Crystal	Space group	Method	Volume of the unit cell (18 atoms) [Å³]
TlHgScCl6	P-31c	r2SCAN+rVV10	524.7